Computed values

r²SCAN+U predicts that Na3NiSc2O6 (sodium nickel scandium oxide) (C2/m) has a net moment per formula unit of 0.00 μB. AM05 predicts that Fe2CoCuB4 (iron cobalt copper boride) (Imm2) (remark: another spin order may be lower) has a magnetic moment of 1.47 μB/formula unit. PBEsol gives Mn8CoNi3Al4 intermetallic (P-43m) (remark: doubtful) a total magnetic moment of 6.41 μB/formula unit. r²SCAN+U predicts that W9PoO30 (P-1) has a magnetic moment of 0.00 μB per formula unit. BEEF-vdW gives Co5Ni4 intermetallic (I4/mmm) a magnetic moment of 10.55 μB per formula unit. r2SCAN gives Co2Pd2Be3Al (P4/mmm) a magnetic moment of 0.00 μB/formula unit. r²SCAN+U gives SrSc2O4 (strontium scandium oxide) (Cmcm) a total magnetic moment of 0.00 μB per formula unit. r2SCAN predicts that Co2PdNi2 intermetallic (C2/m) (remark: another spin order may be lower) has a magnetic moment per formula unit of 5.54 μB. PBE gives GdIr4Sn2 (I4/mcm) a net moment of 6.94 μB/formula unit. r2SCAN gives Zr15Co13Bi15 intermetallic (R3m) a net moment of 0.00 μB/formula unit. r²SCAN+U gives Rb16Fe15PtF48 (rubidium iron platinum fluoride) (Fmmm) a magnetic moment of 2.00 μB per formula unit. HSE06 predicts that K2TiO3 (potassium titanium oxide) (Cmcm) has a magnetic moment per formula unit of 0.00 μB.